Computed values

We ran r²SCAN+rVV10 on In8TeS7 (space group R3m) and found that its total magnetic moment per formula unit is 0.00 μB.
We ran r2SCAN on orthorhombic Na2FeGaF7 (space group Imma) and found that its magnetic moment is 0.00 μB per formula unit.
When Y$_{6}$PdSi$_{2}$ (space group P$\bar{6}$2m, No. 189) is calculated with r2SCAN, the magnetic moment is 2.98 μB/formula unit.
When CoRuWTe$_{6}$ (space group P6$_{3}$mc, No. 186) is calculated with r²SCAN+rVV10 (remark: the magnetic order is undecided), the magnetic moment per formula unit is 0.65 μB.
When TlWSbO$_{6}$ (space group Ima2, No. 46) is calculated with r2SCAN, the magnetic moment is 0.00 μB/formula unit.
We ran r2SCAN on FeTaO$_{4}$ (space group Pmc2$_{1}$, No. 26) and found that its magnetic moment is 0.00 μB per formula unit.
When LiGdMg$_{2}$Mo$_{6}$O$_{16}$ (space group P3m1, No. 156) is calculated with r²SCAN+U, the magnetic moment per formula unit is 0.00 μB.
When Rb4AsBr3 (space group P21) is calculated with r²SCAN+rVV10, the total spin moment per formula unit is 0.00 μB.
We ran rev-vdW-DF2 on SnO (space group P2$_{1}$/c, No. 14) and found that its magnetic moment per formula unit is 0.00 μB.
When Nb3Ni4C7 (space group Cmcm) is calculated with PBE, the total spin moment is 0.00 μB per formula unit.
We ran HSE12 on VOF (space group P4$_{1}$2$_{1}$2, No. 92) and found that its net magnetic moment is 2.00 μB/formula unit.
When HgSO$_{4}$ (space group Pmn2$_{1}$, No. 31) is calculated with r²SCAN+rVV10, the magnetic moment is 0.00 μB/formula unit.
When MgGaCl$_{3}$ (space group R3m, No. 160) is calculated with r2SCAN, the total spin moment is 0.00 μB/formula unit.
We ran HSE06 on Mn$_{3}$CdGe$_{2}$ (space group P6/mmm, No. 191) (remark: another spin order may be lower) and found that its magnetic moment is 9.71 μB per formula unit.
When CrSeCl (space group Pmmn, No. 59) is calculated with PBE, the net moment is 3.0 μB/formula unit.
When Cu$_{2}$NiPd$_{4}$ (space group C2/m, No. 12) is calculated with PBEsol (remark: another spin order may be lower), the magnetic moment is 1.32 μB/formula unit.